First-principles data

Formula, Space group, Theory, Result
sodium zinc tin sulfide (Na2ZnSnS4), Pc, r²SCAN, modulus of rigidity 12 GPa; modulus of elasticity 31 GPa
hafnium titanium nickel arsenide (Hf2TiNi4As4), Pm, r²SCAN, modulus of rigidity 74.6 GPa; modulus of elasticity 192 GPa; Poisson's ratio 0.29; density ρ 9.27 g/cm3; bulk modulus of elasticity 149 GPa; universal elastic anisotropy index 0.09
silver magnesium selenide (AgMg3Se4), Pm-3m, r²SCAN, modulus of rigidity 40.2 GPa; modulus of elasticity 101 GPa; Poisson's ratio 0.26; density ρ 5.02 g/cm3; bulk modulus of elasticity 69.7 GPa; universal elastic anisotropy index 0.06
magnesium zinc nickel oxide (MgZn7Ni8O16), R-3m, r2SCAN+U, modulus of rigidity 90 GPa; modulus of elasticity 234 GPa